First-principles data

- palladium chromium tantalum oxide PdCrTaO6 (P4_2nm): r²SCAN+U Ta NQCC (absolute value) 1123 MHz, highest ν_NQR(Ta) 231 MHz
- cubic KBr (100)/cubic NaF (100): r²SCAN+rVV10 work of separation per unit area 0.224 J m-2, shortest interatomic distance across the interface 2.84 Å, interfacial dipole shift 0.157 eV
- intermetallic LaNiPtAl5 (Imm2): r²SCAN imaginary part of the dielectric constant due to interband transitions at 3 eV 14, imaginary part of the dielectric constant due to interband transitions at 5 eV 8.7
- calcium beryllium oxide CaBeO2 (P3_121): r²SCAN oxygen 2p occupation number per atom 5.2, oxygen 2p band centre (filled states only, valence band top at zero) -1.77 eV
- strontium gold germanide Sr2Au3Ge (R-3m): HISS atomic volume 22.9 Å³/atom
- hafnium zirconium phosphide HfZr3P4 (Pm-3m): r²SCAN hafnium 5d occupation number per atom 3.1, zirconium 4d occupation number per atom 3.1, occupied Zr 4d band center relative to the Fermi level -3.66 eV, phosphorus 3p occupation number per atom 3.8, occupied P 3p band center relative to the Fermi level -4.29 eV
- cesium copper cadmium sulfide Cs4Cu2Cd5S8 (C2): r²SCAN atomic volume 27.4 Å³/atom
- KTlGeSe3 (C2/m): r²SCAN+rVV10 mean K Bader volume 22.8 Å3, mean Tl Bader volume 31.5 Å3, mean Ge Bader volume 15.5 Å3, mean Se Bader volume 36.8 Å3
- Cs2Gd2Se3S (P3m1): r²SCAN+rVV10 net magnetization 0.00 Bohr magnetons per atom
- Sr2Mn2P2N (C2/m): HSE06 calculated band gap Eg 0.00 eV
- lanthanum copper iron oxide La2CuFeO6 (P2_1/c): r²SCAN+U (remark: without LO-TO splitting) maximum zone-center phonon frequency (no LO-TO splitting) 609 cm^-1
- intermetallic Y5Ga (P4/mmm): r²SCAN phonon-limited basal-plane resistivity at 300 K 102.2 micro-ohm cm, c-axis resistivity due to electron-phonon scattering at 300 K 146.2 micro-ohm cm, EPC constant λ 0.775, mean free path of electrons at 300 K 1.741 nm